First-principles data

r2SCAN predicts that CuFeMnS3 in Cm has a crystal density of 3.94 g cm⁻³, a formation energy with respect to competing phases of 23 meV per atom and a crystal binding energy relative to isolated atoms of 4.15 eV atom⁻¹.
r2SCAN+U predicts that F4Fe in R-3 has a crystal density of 2.92 g cm⁻³ and a formation energy with respect to competing phases of 45 meV per atom.
r2SCAN+rVV10 predicts that HoKS2 in R-3m has a crystal density of 4.43 g cm⁻³ and a formation energy with respect to competing phases of -215 meV per atom.
r2SCAN gives CdF3Na in Pnma a crystal density of 4.60 g cm⁻³, a formation energy with respect to competing phases of 29 meV per atom and a crystal binding energy relative to isolated atoms of 3.61 eV atom⁻¹.
r2SCAN gives La2MoO6 in Ccce a crystal density of 5.78 g cm⁻³, a formation energy with respect to competing phases of -66 meV per atom and a crystal binding energy relative to isolated atoms of 6.57 eV atom⁻¹.
r2SCAN+rVV10 predicts that BiBeCl5 in P-1 has a crystal density of 3.78 g cm⁻³, a formation energy with respect to competing phases of 1 meV per atom and a crystal binding energy relative to isolated atoms of 3.28 eV atom⁻¹.
As measured, K2Te (Fm-3m) has a density of 2.51 g/cm³ (fluorite, X-ray) and a = 8.168 Å (antifluorite). PBEsol gives antifluorite K2Te a crystal density of 2.573 g cm⁻³, an average nearest-neighbor distance ⟨dNN⟩ of 3.507 Å, a lattice parameter a of 8.100 Å and an average of the 8 shortest interatomic distances from the Te site of 3.507 Å.
PBE gives ThPt3 in Pm-3m a crystal density of 17.84 g cm⁻³, a formation energy with respect to competing phases of 25 meV per atom, a crystal binding energy relative to isolated atoms of 6.80 eV atom⁻¹ and a density of states at the Fermi level of 0.35 per eV per atom.
r2SCAN predicts that T2-MgAl2C2 in P-3m1 has a crystal density of 2.99 g cm⁻³ and a formation energy with respect to competing phases of -38 meV per atom.
PBEsol predicts that CsFeP in P4/nmm has a crystal density of 4.19 g cm⁻³ and a density of states at the Fermi level of 1.01 per eV per atom.
PBEsol gives Al2As2InSb in I-4m2 a crystal density of 4.567 g cm⁻³, an average nearest-neighbor distance ⟨dNN⟩ of 2.543 Å, a lattice parameter a of 4.227 Å, a cell length c of 17.93 Å and an average of the 4 shortest interatomic distances from the In site of 2.632 Å.
PBE predicts that CoLaPd4 in P4/mmm has a crystal density of 10.06 g cm⁻³, a formation energy with respect to competing phases of 98 meV per atom, a crystal binding energy relative to isolated atoms of 4.47 eV atom⁻¹ and a density of states at the Fermi level of 0.64 per eV per atom.
r2SCAN+rVV10 gives KIr2P2 in I4/mmm a crystal density of 8.14 g cm⁻³, a crystal binding energy relative to isolated atoms of 5.35 eV atom⁻¹ and a density of states at the Fermi level of 0.22 per eV per atom.
r2SCAN predicts that Se2TlZr in P6_3/mmc has a crystal density of 7.35 g cm⁻³, a crystal binding energy relative to isolated atoms of 4.36 eV atom⁻¹ and a density of states at the Fermi level of 0.25 per eV per atom.
r2SCAN gives AlB4Li5 in R-3m a crystal density of 1.31 g cm⁻³, a formation energy with respect to competing phases of 101 meV per atom, a crystal binding energy relative to isolated atoms of 3.75 eV atom⁻¹ and a density of states at the Fermi level of 0.27 per eV per atom.
r2SCAN+U+rVV10 gives F6NbV in P-1 a crystal density of 3.99 g cm⁻³ and a formation energy with respect to competing phases of -7 meV per atom.
r2SCAN+rVV10 predicts that RbRh2Bi2 in I4/mmm has a crystal density of 8.73 g cm⁻³, a formation energy with respect to competing phases of -13 meV per atom, a crystal binding energy relative to isolated atoms of 3.80 eV atom⁻¹ and a density of states at the Fermi level of 0.37 per eV per atom.
When Bi2HgS4 (C2/m) is measured, the density is 7.02 g/cm³ (grumiplucite, calculated from X-ray cell). r2SCAN+D4 predicts that grumiplucite (Bi2HgS4) in C2/m has a crystal density of 6.93 g cm⁻³ and a formation energy with respect to competing phases of -13 meV per atom.
r2SCAN+rVV10 predicts that Po2Ru in Pa-3 has a crystal density of 11.67 g cm⁻³, a formation energy with respect to competing phases of -41 meV per atom and a crystal binding energy relative to isolated atoms of 3.92 eV atom⁻¹.
PBE predicts that GaPt2Zr in P6_3/mmc has a crystal density of 13.02 g cm⁻³, a formation energy with respect to competing phases of -42 meV per atom, a crystal binding energy relative to isolated atoms of 5.96 eV atom⁻¹ and a density of states at the Fermi level of 0.57 per eV per atom.
r2SCAN+rVV10 gives Bi2SrTe4 in R-3m a crystal density of 6.64 g cm⁻³, a formation energy with respect to competing phases of 42 meV per atom and a crystal binding energy relative to isolated atoms of 3.17 eV atom⁻¹.
In experiments on N3Na (R-3m), the density is 1.846 g/cm³ (F5_1, trigonal). r2SCAN+rVV10 gives rhombohedral N3Na a crystal density of 1.93 g cm⁻³, a formation energy with respect to competing phases of -12 meV per atom and a crystal binding energy relative to isolated atoms of 4.05 eV atom⁻¹.
PBE gives TiTa4SiC4 in P63mc (no spin) a crystal density of 11.67 g cm⁻³, a crystal binding energy relative to isolated atoms of 8.01 eV atom⁻¹ and a density of states at the Fermi level of 0.42 per eV per atom.
r2SCAN+rVV10 predicts that O13S4Sr in C2/c has a crystal density of 2.70 g cm⁻³, a formation energy with respect to competing phases of 28 meV per atom and a crystal binding energy relative to isolated atoms of 4.47 eV atom⁻¹.
r2SCAN+rVV10 predicts that BiMnPd2 in Fm-3m has a crystal density of 11.27 g cm⁻³, a formation energy with respect to competing phases of 125 meV per atom, a crystal binding energy relative to isolated atoms of 4.02 eV atom⁻¹ and a density of states at the Fermi level of 0.37 per eV per atom.
r2SCAN+rVV10 gives Cl5OPS in P2_1/m a crystal density of 2.11 g cm⁻³, a formation energy with respect to competing phases of 48 meV per atom and a crystal binding energy relative to isolated atoms of 2.87 eV atom⁻¹.
In experiments on CrSi2 (C40, P6222), the density is 4910 kg/m³. PBE gives CrSi2 in I4/mmm a crystal density of 5.02 g cm⁻³, a crystal binding energy relative to isolated atoms of 4.78 eV atom⁻¹ and a density of states at the Fermi level of 0.09 per eV per atom.
r2SCAN gives NbNi2Si2 in I4/mmm a crystal density of 6.93 g cm⁻³, a formation energy with respect to competing phases of 43 meV per atom, a crystal binding energy relative to isolated atoms of 5.61 eV atom⁻¹ and a density of states at the Fermi level of 0.50 per eV per atom.
r2SCAN+rVV10 predicts that Al3PS3 in Cc has a crystal density of 2.31 g cm⁻³, a formation energy with respect to competing phases of 25 meV per atom and a crystal binding energy relative to isolated atoms of 4.51 eV atom⁻¹.
Experiment gives BiIS (paraelectric phase I, Pnma) a density of 6.75 g/cm³ (X-ray density). r2SCAN+rVV10 predicts that BiIS in Pmmn has a crystal density of 5.77 g cm⁻³, a formation energy with respect to competing phases of 48 meV per atom and a crystal binding energy relative to isolated atoms of 2.81 eV atom⁻¹.
Experimentally, HMnO2 (phase not stated) has a density of 4.3 g/cm³. r2SCAN+U+rVV10 predicts that HMnO2 in Cc has a crystal density of 3.98 g cm⁻³.
In experiments on unstrained BP (cubic, F-43m), the density is 2.9 g/cm³ (298 K). PBEsol gives zinc-blende BP (-0.75% isotropic strain within the (110) plane) a crystal density of 3.044 g cm⁻³, an average nearest-neighbor distance ⟨dNN⟩ of 1.945 Å, a shortest P–X distance (X in the first shell) of 1.945 Å, a d_max from P to its first coordination shell of 1.953 Å and a strain perpendicular to the (110) plane of 0.209 %.